DFT results

| Compound | Space group | System | Theory | Remark | ΔE_sub [eV] |
|---|---|---|---|---|---|
| Al1 Ga3 In3 Sb7 | Cm | In-site Sn (site 2 of 3), 1 out of 9 | DFT (PBEsol) | doubtful: the k-mesh, or the interpolation on it, may be too coarse | 0.42 |